With PET-OMAD-S (machine-learned potential), we obtain for the potassium magnesium antimonide KMgSb (space group P4/nmm) a softest optical mode frequency at q = 0 (negative if unstable) of 75.04 cm-1, a direction-averaged CLTE at 300 K of 25.48 ×10⁻⁶ K⁻¹, a CTE perpendicular to c at 300 K of 24.52 ×10⁻⁶ K⁻¹, a CTE ∥ c at 300 K of 27.40 ×10⁻⁶ K⁻¹, a mean Gruneisen parameter ⟨γ⟩ (300 K) of 1.359 and a Cp(300 K) of 74.13 J/(mol K).
Calculations on V2Rh3Pd3 (space group Pmmm) with r2SCAN meta-GGA yield an energy above the ground-state hull of 76 meV/atom, a cohesion energy of 5.02 eV/atom, an electronic density of states at the Fermi level N(EF) of 0.93 per eV per atom, a Sommerfeld constant without mass enhancement of 17.44 mJ/(mol K²) and a density of 10.83 g/cc.
With r²SCAN+rVV10, we obtain for the potassium tantalum arsenide K₆TaAs₄ (space group P6₃mc) an energy above the ground-state hull of 13 meV/atom, a cohesion energy of 2.99 eV/atom, an electronic density of states at the Fermi level N(EF) of 0.86 per eV per atom, a Sommerfeld constant without mass enhancement of 22.3 mJ/(mol K²), a density of 3.16 g/cc and a formation energy E_f calculated with spin–orbit coupling (SOC) of -0.614 eV/atom.
With r2SCAN meta-GGA, we obtain for the Ti-Nb-Mn compound TiNb₆Mn₂ (space group C2/m) a cohesion energy of 5.49 eV/atom, an electronic density of states at the Fermi level N(EF) of 0.99 per eV per atom, a Sommerfeld constant without mass enhancement of 21.06 mJ/(mol K²) and a density of 7.81 g/cc.